First-principles data

PtAgCu₂ (Fm3̄m, no. 225); EAM (force field); unit cell volume: 215.3 Å³; number of formula units Z: 4